At the r²SCAN+U level, divanadium trioxide (V2O3) in P-1, #2 shows a bulk elastic modulus of 192 GPa. Experimentally, V2O3 (R-3c) has a bulk modulus of 173.5 GPa.

According to r²SCAN+rVV10, BeBa2P2 in Ibam, #72 (at 300 K) has an ω at 50% κph accumulation (100 nm grains) of 52 1/cm and an ω at 90% κph accumulation (100 nm grains) of 182 1/cm.

At the DFT (r2SCAN) level, Mn2VNb3 in P4/mmm, #123 shows a net magnetization of 0.00 μB/atom.

According to DFT (r2SCAN), IrZr in Cmcm, #63 has a second-order elastic constant C11 of 263 GPa, a second-order elastic constant C12 of 142 GPa, a second-order elastic constant C13 of 188 GPa, a second-order elastic constant C22 of 287 GPa, a second-order elastic constant C23 of 156 GPa and a second-order elastic constant C33 of 285 GPa.